Simulation summary

Crystal, Symmetry, Functional, Result
Ti₄AlSn, "C2/m, monoclinic", PBEsol, cell volume 204.6 Å³; number of formula units Z 2
SiO₂, "Pna2₁, orthorhombic", optB88-vdW, cell volume (Z = 4) 157.4 Å³
Pt₅Cu, "P6̄2m, hexagonal", EAM (force field), cell volume (6 atoms) 86.61 Å³
ScTi2Al3, Imma, r2SCAN, cell volume 412.1 Å³; number of formula units Z 4
Tb₃SbSe₃, "I4₁32, cubic", r2SCAN+rVV10, cell volume (Z = 8) 1656 Å³; volume per atom 29.58 Å³
ReNi₂, "Immm, orthorhombic", r2SCAN, cell volume (6 atoms) 70.50 Å³; volume per atom 11.75 Å³
InAl2GaO6, R3, MACE-MPA-0 (machine-learned potential), cell volume (hexagonal axes) 301.5 Å³; number of atoms in the cell 30
Tm₂Ni₄InGa, "Pmm2, orthorhombic", PBEsol, cell volume 128.0 Å³; number of formula units Z 1
Sn₃ZnSe₄, "R3̄m, rhombohedral", HSE06, cell volume (hexagonal axes) 601.9 Å³; number of formula units Z 3
NaLa₃S₄, "Pm3̄m, cubic", r2SCAN+rVV10, cell volume (Z = 1) 198.9 Å³; volume per atom 24.86 Å³
CoF₂, "Pbcn, orthorhombic", r2SCAN+rVV10, cell volume 135.2 Å³; number of atoms in the cell 12
HfTiB₄, "P6/mmm, hexagonal", TM, cell volume 54.48 Å³; number of formula units Z 1
TaGe, P63/mmc, PBE, cell volume 88.97 Å³; number of atoms in the cell 4
LuScCl₆, "R3, rhombohedral", PBE+D3(BJ), "cell volume (hexagonal axes, Z = 3) 644.1 Å³"
HfZrSe₂Te₂, "Cm, monoclinic", rev-vdW-DF2, cell volume 332.0 Å³; number of formula units Z 2
CaPtCuGa₂, "P4/nmm, tetragonal", PET-OMat-S (machine-learned potential), cell volume (Z = 2) 188.5 Å³
Na₂AgInSe₂, "P6̄m2, hexagonal", LDA, cell volume (6 atoms) 131.1 Å³; volume per atom 21.85 Å³
CuNi2In, I-4m2, SevenNet-l3i5 (machine-learned potential), cell volume (Z = 2) 107.0 Å³; volume per atom 13.38 Å³
In₂Ga₂AlP₄As, "Cm, monoclinic", GFN1-xTB (tight binding), cell volume 469.3 Å³; number of formula units Z 2
LaBi₂ScO₆, "Pc, monoclinic", r2SCAN+rVV10, cell volume 296.0 Å³; number of formula units Z 2
CoNiPt₂, "P4/mmm, tetragonal", r2SCAN, cell volume (Z = 1) 52.88 Å³
Li₆Zn₅O₈, "F222, orthorhombic", r2SCAN, cell volume 772.9 Å³; number of atoms in the cell 76
VPd, "P2/m, monoclinic", vdW-DF3-opt1, cell volume 27.48 Å³; number of formula units Z 1
KBiHf2O6, Amm2, r2SCAN, cell volume 280.3 Å³; number of formula units Z 2; volume per atom 14.01 Å³
Zn₂Sc₂O₅, "R3m, rhombohedral", r2SCAN+rVV10, cell volume (hexagonal axes) 327.2 Å³; number of formula units Z 3; volume per atom 12.12 Å³
Cu3In2GaO6, C2/m, PBE, cell volume 322.4 Å³; number of atoms in the cell 24; volume per atom 13.43 Å³
La₄Ni₂C₅, "Pmm2, orthorhombic", r2SCAN, cell volume (11 atoms) 186.6 Å³; volume per atom 16.96 Å³
orthorhombic Cd₂SnO₄, -, MS2, cell volume 178.2 Å³; number of formula units Z 2
ZrCoH3, Cmcm, r2SCAN, cell volume 159.8 Å³; number of atoms in the cell 20
CaPtSi, "P2₁3, cubic", r2SCAN, cell volume 255.4 Å³; number of formula units Z 4
HfTe, "I4₁md, tetragonal", LDA+SOC, cell volume 177.7 Å³; number of formula units Z 4
B2 LiMg, -, r2SCAN, cell volume 40.40 Å³; number of formula units Z 1